Calculated properties

formula, symmetry, method, remark, result
LiBeVO₄, "I2₁2₁2₁, #24", DFT-r2SCAN, -, net magnetic moment 0.00 μB per formula unit
PuHfH4, P4/mmm, DFT-r2SCAN, -, magnetic moment 0.00 μB/formula unit
GeNi₂O₄, "Fd-3m, #227", AM05, other calculations of this phase find no net moment, net magnetic moment 4.00 μB/formula unit
CoTeO4, P21/c, DFT-HSE06, -, total magnetic moment 0.00 μB/formula unit